Simulation summary

We ran r2SCAN on Ti$_{2}$NiAl (space group I4/mmm) and found that its energy above the convex hull is 24 meV atom⁻¹, its crystal binding energy relative to isolated atoms is 4.85 eV per atom, its density of states at the Fermi energy is 0.73 per eV per atom, its γ$_{band}$ is 6.92 mJ/(mol K²) and its crystal density is 5.17 g/cm³.

We ran PBEsol+DMFT on Ca$_{2}$RuAgO$_{6}$ (space group R3) and found that its linear specific heat coefficient γ is 40.43 mJ/(mol K²).

We ran r2SCAN on Cu$_{3}$ZnAl$_{2}$ (space group P4/mmm) and found that its energy above the convex hull is 24 meV atom⁻¹, its crystal binding energy relative to isolated atoms is 3.57 eV per atom, its density of states at the Fermi energy is 0.19 per eV per atom, its γ$_{band}$ is 2.76 mJ/(mol K²) and its crystal density is 6.75 g/cm³.

We ran r2SCAN on Zr$_{2}$AuB$_{2}$ (space group Cmmm) and found that its energy above the convex hull is 61 meV atom⁻¹, its crystal binding energy relative to isolated atoms is 6.25 eV per atom, its density of states at the Fermi energy is 0.48 per eV per atom, its γ$_{band}$ is 5.60 mJ/(mol K²), its crystal density is 9.32 g/cm³ and its SOC-corrected formation energy is -0.827 eV per atom.

When Sc$_{2}$NiPd$_{5}$ (space group Pbam) is calculated with r2SCAN, the energy above the convex hull is 14 meV atom⁻¹, the crystal binding energy relative to isolated atoms is 4.93 eV per atom, the density of states at the Fermi energy is 0.52 per eV per atom, the γ$_{band}$ is 9.76 mJ/(mol K²) and the crystal density is 9.30 g/cm³.

When NbCrN (space group P4/nmm) (+1% uniaxial strain along [110]) is calculated with PBEsol+DMFT, the linear specific heat coefficient γ is 3.204 mJ/(mol K²).

When KMgBO$_{3}$ (space group P2$_{1}$3) is calculated with r2SCAN, the constant-volume heat capacity at 50 K is 17.4 J/(mol K), the constant-volume heat capacity at 100 K is 48.0 J/(mol K), the constant-volume heat capacity at 200 K is 84.0 J/(mol K), the constant-volume heat capacity at 298 K is 103.2 J/(mol K), the constant-volume heat capacity at 600 K is 130.2 J/(mol K) and the constant-volume heat capacity at 1000 K is 141.0 J/(mol K).

When Y$_{5}$Ga$_{4}$ (space group C2/m) is calculated with r2SCAN, the energy above the convex hull is 29 meV atom⁻¹, the crystal binding energy relative to isolated atoms is 4.22 eV per atom, the density of states at the Fermi energy is 0.48 per eV per atom, the γ$_{band}$ is 10.17 mJ/(mol K²) and the crystal density is 5.38 g/cm³.

When Tl$_{2}$Mn(H$_{2}$P$_{2}$O$_{7}$)$_{2}$·2H$_{2}$O (space group P$\bar{1}$) is calculated with r2SCAN+U, the vibrational entropy at 50 K is 93 J/(mol K), the vibrational entropy at 100 K is 208 J/(mol K), the vibrational entropy at 200 K is 397 J/(mol K), the vibrational entropy at 298 K is 549 J/(mol K), the vibrational entropy at 600 K is 908 J/(mol K) and the vibrational entropy at 1000 K is 1231 J/(mol K).

We ran r2SCAN on ordered Ge$_{0.125}$Si$_{0.875}$ (space group Cmm2) and found that its lowest ω$_{opt}$(Γ) (< 0 if imaginary) is 112.4 cm^-1, its directionally averaged linear coefficient of thermal expansion (CTE) at 300 K is 2.710 ppm/K, its macroscopic Grüneisen parameter at 300 K is 0.447, its molar heat capacity at constant pressure and 300 K is 20.34 J/(mol K) and its entropy at 298.15 K is 20.81 J/(mol K).

When ZnAl$_{2}$Te$_{2}$Se$_{2}$ (space group C2) is calculated with r2SCAN+rVV10, the constant-volume heat capacity at 50 K is 60.2 J/(mol K), the constant-volume heat capacity at 100 K is 107.8 J/(mol K), the constant-volume heat capacity at 200 K is 148.4 J/(mol K), the constant-volume heat capacity at 298 K is 161.0 J/(mol K), the constant-volume heat capacity at 600 K is 170.8 J/(mol K) and the constant-volume heat capacity at 1000 K is 173.6 J/(mol K).

We ran r2SCAN+rVV10 on Ni2AsS2 (space group P63/mmc) and found that its energy above the convex hull is 108 meV atom⁻¹, its crystal binding energy relative to isolated atoms is 4.15 eV per atom, its density of states at the Fermi energy is 0.35 per eV per atom, its γ$_{band}$ is 4.05 mJ/(mol K²) and its crystal density is 5.63 g/cm³.

When Hf2ZnC (space group R-3m) is calculated with r2SCAN, the energy above the convex hull is 57 meV atom⁻¹, the crystal binding energy relative to isolated atoms is 6.10 eV per atom, the density of states at the Fermi energy is 0.44 per eV per atom, the γ$_{band}$ is 4.12 mJ/(mol K²), the crystal density is 11.27 g/cm³ and the SOC-corrected formation energy is -0.651 eV per atom.

When CoNi$_{2}$ (space group P$\bar{3}$m1) is calculated with PBEsol+DMFT, the linear specific heat coefficient γ is 51.39 mJ/(mol K²).

When Ba$_{2}$RuPdGa$_{6}$ (space group R$\bar{3}$m) is calculated with r2SCAN, the energy above the convex hull is 50 meV atom⁻¹, the crystal binding energy relative to isolated atoms is 3.68 eV per atom, the density of states at the Fermi energy is 0.38 per eV per atom, the γ$_{band}$ is 9.1 mJ/(mol K²) and the crystal density is 6.70 g/cm³.

When Ru2CuAg (space group Pmmm) is calculated with PBEsol, the directionally averaged linear coefficient of thermal expansion (CTE) at 300 K is 10.46 ppm/K, the macroscopic Grüneisen parameter at 300 K is 2.176, the molar heat capacity at constant pressure and 300 K is 100.24 J/(mol K) and the entropy at 298.15 K is 139.80 J/(mol K).

When cobalt monophosphide (CoP) (space group Cmc2$_{1}$) is calculated with r2SCAN, the energy above the convex hull is 42 meV atom⁻¹, the crystal binding energy relative to isolated atoms is 4.52 eV per atom, the density of states at the Fermi energy is 0.41 per eV per atom, the γ$_{band}$ is 1.96 mJ/(mol K²) and the crystal density is 6.41 g/cm³. When CoP (Pnma) is measured, the density is 6.402 g/cm³ (x-ray).

When Er$_{4}$PdGa$_{12}$ (space group Im$\bar{3}$m) is calculated with r2SCAN, the energy above the convex hull is 0.0 meV atom⁻¹, the density of states at the Fermi energy is 0.17 per eV per atom, the γ$_{band}$ is 7.0 mJ/(mol K²) and the crystal density is 8.68 g/cm³.

When CrHfWN$_{3}$ (space group P3m1) is calculated with PBEsol+DMFT, the linear specific heat coefficient γ is 11.340 mJ/(mol K²).

When Sr$_{6}$PS$_{4}$ (space group Cmcm) is calculated with r2SCAN+rVV10, the energy above the convex hull is 52 meV atom⁻¹, the crystal binding energy relative to isolated atoms is 4.56 eV per atom, the density of states at the Fermi energy is 0.03 per eV per atom, the γ$_{band}$ is 0.7 mJ/(mol K²) and the crystal density is 3.57 g/cm³.

We ran r2SCAN on SrNi$_{6}$In$_{6}$ (space group Immm) and found that its energy above the convex hull is 96 meV atom⁻¹, its crystal binding energy relative to isolated atoms is 3.58 eV per atom, its density of states at the Fermi energy is 0.58 per eV per atom, its γ$_{band}$ is 17.7 mJ/(mol K²) and its crystal density is 8.58 g/cm³.

We ran a learned potential, quasi-harmonic to first order, at constant pressure, without any electrons' part, on a structure that the potential relaxed and DFT didn't on Li3Zr2Ir4Te12 (space group P2/m) and found that its constant-pressure heat capacity at 300 K from a machine-learning potential is 506 J/(mol K).

When Ti$_{2}$AgAl$_{3}$ (space group Cmmm) (+1.5% biaxial strain in the (010) plane) is calculated with PBEsol+DMFT, the linear specific heat coefficient γ is 8.898 mJ/(mol K²).

When V$_{11}$Ir (space group Immm) is calculated with r2SCAN, the energy above the convex hull is 0.0 meV atom⁻¹, the crystal binding energy relative to isolated atoms is 5.09 eV per atom, the density of states at the Fermi energy is 1.16 per eV per atom, the γ$_{band}$ is 32.6 mJ/(mol K²), the crystal density is 7.88 g/cm³ and the SOC-corrected formation energy is -0.212 eV per atom.

When NaEuP2S6 (space group P-1) is calculated with r2SCAN, the energy above the convex hull is 17 meV atom⁻¹, the crystal binding energy relative to isolated atoms is 3.75 eV per atom, the density of states at the Fermi energy is 0.55 per eV per atom, the γ$_{band}$ is 13.0 mJ/(mol K²) and the crystal density is 3.01 g/cm³.

We ran PBEsol+DMFT on the (110) surface of NbCo2Al3 (space group P4/mmm) (4.0 Å film) and found that its linear specific heat coefficient γ is 13.560 mJ/(mol K²).

When RuZn$_{2}$Si (space group P6$_{3}$/mmc) is calculated with r2SCAN, the energy above the convex hull is 89 meV atom⁻¹, the crystal binding energy relative to isolated atoms is 3.74 eV per atom, the density of states at the Fermi energy is 0.37 per eV per atom, the γ$_{band}$ is 3.44 mJ/(mol K²) and the crystal density is 7.39 g/cm³.

We ran r2SCAN+U on NiPtO$_{4}$ (space group I4$_{1}$md) and found that its energy above the convex hull is 36 meV atom⁻¹, its density of states at the Fermi energy is 0.37 per eV per atom, its γ$_{band}$ is 5.16 mJ/(mol K²), its crystal density is 8.64 g/cm³ and its SOC-corrected formation energy is -0.761 eV per atom.

We ran r2SCAN+U on Li6VCl8 (space group Fm-3m) and found that its constant-volume heat capacity at 50 K is 75 J/(mol K), its constant-volume heat capacity at 100 K is 208 J/(mol K), its constant-volume heat capacity at 200 K is 315 J/(mol K), its constant-volume heat capacity at 298 K is 345 J/(mol K), its constant-volume heat capacity at 600 K is 366 J/(mol K) and its constant-volume heat capacity at 1000 K is 372 J/(mol K).

We ran r2SCAN on Zr$_{2}$Ni$_{2}$InBi (space group I$\bar{4}$2d) and found that its vibrational entropy at 50 K is 17.4 J/(mol K), its vibrational entropy at 100 K is 64.8 J/(mol K), its vibrational entropy at 200 K is 145.8 J/(mol K), its vibrational entropy at 298 K is 201.0 J/(mol K), its vibrational entropy at 600 K is 302.4 J/(mol K) and its vibrational entropy at 1000 K is 378.0 J/(mol K).

We ran r2SCAN on Zn$_{5}$In (space group P4/mmm) and found that its energy above the convex hull is 95 meV atom⁻¹, its crystal binding energy relative to isolated atoms is 1.53 eV per atom, its density of states at the Fermi energy is 0.28 per eV per atom, its γ$_{band}$ is 3.90 mJ/(mol K²) and its crystal density is 7.48 g/cm³.

When V$_{2}$CAs$_{2}$ (space group R$\bar{3}$m) (+1.5% biaxial strain in the (0001) plane) is calculated with PBEsol+DMFT, the linear specific heat coefficient γ is 9.515 mJ/(mol K²).